Q: What does r2SCAN meta-GGA give for Sr2ZrSnO6 (P4/mbm)?
A: The conventional cell volume (Z = 2) is 271.7 Å³.

Task: estimate the HSE06+D3 result for Th3P4-type La3S4.
Answer: conventional cell volume (Z = 4) 629.2 Å³

Q: What does r2SCAN meta-GGA give for PuOsB4 (Cmmm) (remark: not the ground state)?
A: The conventional cell volume is 248.3 Å³ and the number of formula units Z is 4.

Task: estimate the HSE06+D3 result for LiGe3SbTe5 (R3m).
Answer: conventional cell volume (hexagonal axes, 30 atoms) 768.6 Å³

Task: estimate the r2SCAN meta-GGA result for KBiIn2O6 (C2/m).
Answer: conventional cell volume (Z = 2) 361.0 Å³

Task: estimate the GGA-PBEsol result for SnO2 (I-4).
Answer: conventional cell volume 572.7 Å³ and number of formula units Z 8

Q: What does r2SCAN meta-GGA give for NbNi3 (P6_3/mmc)?
A: The conventional cell volume is 96.24 Å³ and the number of formula units Z is 2.

Q: What does r2SCAN meta-GGA give for TaRhCu (Imm2)?
A: The conventional cell volume (Z = 2) is 86.04 Å³.

Q: What does r2SCAN+rVV10 give for Cd2CP2O6Cl2·5H2O (P-1)?
A: The conventional cell volume is 608.7 Å³, the number of atoms in the cell is 56 and the volume per atom is 10.87 Å³.

Q: What does r2SCAN+D3(BJ) give for AuGaNI (R3m)?
A: The conventional cell volume (hexagonal axes, 12 atoms) is 253.5 Å³.

Q: What does WC give for Rb4Mg2SnSi (Amm2)?
A: The conventional cell volume is 631.5 Å³ and the number of formula units Z is 2.

Task: estimate the B3LYP result for Pb8Ti15GeO48 (Cm).
Answer: conventional cell volume (Z = 2) 1761 Å³

Q: What does r2SCAN+SOC give for Y3AgAl3Si2 (P-62m)?
A: The conventional cell volume (Z = 1) is 178.9 Å³ and the volume per atom is 19.87 Å³.

Q: What does SevenNet-0 (machine-learned potential) give for NaIrF6 (R-3m)?
A: The conventional cell volume (hexagonal axes, Z = 3) is 346.4 Å³.

Q: What does HSE06+D3 give for Ca2Si (P6_3/mmc)?
A: The conventional cell volume is 179.2 Å³ and the number of formula units Z is 2.

Task: estimate the GGA-PBE result for GaNbC2 (P6_3mc).
Answer: conventional cell volume 111.2 Å³, number of atoms in the cell 8 and volume per atom 13.90 Å³

Task: estimate the r2SCAN meta-GGA result for Y2MnO2Se2 (C2/m).
Answer: conventional cell volume (14 atoms) 252.1 Å³ and volume per atom 18.01 Å³

Task: estimate the GGA-PBEsol result for ZnMnS2 (R3m) (remark: not the ground state).
Answer: conventional cell volume (hexagonal axes, Z = 3) 242.2 Å³ and volume per atom 20.18 Å³

Task: estimate the GGA-PBEsol result for Rb2NaNbSe4 (I-42m).
Answer: conventional cell volume (Z = 2) 496.2 Å³ and volume per atom 31.01 Å³

Q: What does MACE-MPA-0 (machine-learned potential) give for Ba2SrHf3O9 (P-3m1)?
A: The conventional cell volume is 219.7 Å³, the number of atoms in the cell is 15 and the volume per atom is 14.65 Å³.

Task: estimate the r2SCAN+U result for LaGdCuTiO6 (P1).
Answer: conventional cell volume 241.4 Å³ and number of formula units Z 2

Task: estimate the r2SCAN+rVV10 result for CsCuPSe3 (P2_1/c).
Answer: conventional cell volume (Z = 8) 1334 Å³

Q: What does GGA-PBEsol give for LaAlGe (P-6m2)?
A: The conventional cell volume is 68.54 Å³ and the number of atoms in the cell is 3.

Task: estimate the BEEF-vdW result for ordered Mg0.5Zn0.5Se0.25S0.75 (C2).
Answer: conventional cell volume 363.1 Å³, number of atoms in the cell 16 and volume per atom 22.69 Å³